Calculated properties

vdW-DF gives Se (space group C2/m) a unit cell volume (16 atoms) of 574.2 Å³. LDA gives MoSnS4 (space group P2/m, #10) a unit cell volume (6 atoms) of 116.1 Å³. LDA gives WPtPbO6 (space group P312, #149) a unit cell volume (Z = 1) of 122.2 Å³. PBE gives TiN (space group P63/mmc) a unit cell volume (Z = 2) of 38.37 Å³. PET-OMat-S (machine-learned potential) predicts that MnNa2N2 (space group P-3m1, #164) has a unit cell volume (5 atoms) of 68.24 Å³. PBEsol predicts that ordered Ga0.75Al0.25N (space group P3m1, #156) has a unit cell volume of 89.19 Å³ and a number of atoms in the cell of 8. HSE06 gives ordered Mg0.2Cd0.2Hg0.6S (space group R3m, #160) a unit cell volume (hexagonal axes, 30 atoms) of 755.8 Å³ and a volume per atom of 25.19 Å³. MACE-MPA-0 (machine-learned potential) gives AgCuIn4 (space group I422) a unit cell volume (12 atoms) of 261.3 Å³ and a volume per atom of 21.77 Å³. SevenNet-0 (machine-learned potential) predicts that Li2CsSb (space group Pmmn, #59) has a unit cell volume (8 atoms) of 247.5 Å³. PET-OMAD-S (machine-learned potential) gives Cu5Ca (space group P6/mmm, #191) a unit cell volume of 86.90 Å³, a number of formula units Z of 1 and a volume per atom of 14.48 Å³. SevenNet-l3i5 (machine-learned potential) predicts that Ni2EuGe2 (space group I4/mmm, #139) has a unit cell volume of 172.3 Å³, a number of formula units Z of 2 and a volume per atom of 17.23 Å³. r2SCAN predicts that Pd9Ni2MgTe2 (space group P4mm, #99) has a unit cell volume (Z = 1) of 223.6 Å³. PBEsol predicts that Fe7ScZr (space group Cm, #8) has a unit cell volume of 232.4 Å³ and a number of atoms in the cell of 18. optB88-vdW predicts that RbCsN3I (space group P4212, #90) has a unit cell volume of 334.2 Å³ and a number of formula units Z of 2. LDA gives Bi2SrO6 (space group P-31m, #162) a unit cell volume of 138.4 Å³ and a number of atoms in the cell of 9. r2SCAN+D3(BJ) gives TaNbWVS8 (space group Pmm2) a unit cell volume of 224.6 Å³ and a number of atoms in the cell of 12. PBEsol predicts that ZrMgK2S4 (space group P2/m, #10) has a unit cell volume of 179.9 Å³, a number of atoms in the cell of 8 and a volume per atom of 22.48 Å³. r2SCAN predicts that BaS (space group P63/mmc) has a unit cell volume (24 atoms) of 794.4 Å³. PET-OMat-S (machine-learned potential) predicts that Cd4Mg3SeTe6 (space group Cm, #8) has a unit cell volume of 966.0 Å³ and a number of formula units Z of 2. r2SCAN predicts that Sn2Nb6As (space group P-62m, #189) has a unit cell volume of 167.8 Å³ and a number of formula units Z of 1. r2SCAN+rVV10 gives PdMnTe (space group P4/nmm, #129) a unit cell volume (Z = 2) of 117.0 Å³. r2SCAN predicts that In3Sc2 (space group Fdd2, #43) has a unit cell volume of 917.6 Å³ and a number of atoms in the cell of 40. PBEsol predicts that Pd2TiHf3 (space group P4mm, #99) has a unit cell volume of 108.1 Å³ and a number of formula units Z of 1. r2SCAN predicts that Be3Al2Si6O18 (space group P6/mcc) has a unit cell volume of 677.4 Å³ and a number of formula units Z of 2. MACE-MPA-0 (machine-learned potential) predicts that Ti4Co7Ge6 (space group Im-3m) has a unit cell volume of 450.3 Å³ and a number of atoms in the cell of 34. r2SCAN gives Mn5Ge3 (space group C2/c, #15) a unit cell volume of 479.4 Å³ and a number of atoms in the cell of 32. PBEsol gives In4HgAs4S (space group R3m, #160) a unit cell volume (hexagonal axes, Z = 3) of 833.1 Å³. r2SCAN gives CaMg2Ga6 (space group Immm) a unit cell volume of 360.9 Å³ and a number of atoms in the cell of 18. r2SCAN+rVV10 gives C10H18O7 (space group P21) a unit cell volume of 567.7 Å³ and a number of formula units Z of 2. MACE-MPA-0 (machine-learned potential) predicts that Co2Fe5Mn (space group Cmm2, #35) has a unit cell volume of 184.8 Å³ and a number of atoms in the cell of 16. PBEsol predicts that KAuC2 (space group P4/mmm) has a unit cell volume (4 atoms) of 92.52 Å³. LDA gives tetragonal WO3 (space group P4/ncc, #130) a unit cell volume (Z = 4) of 209.9 Å³.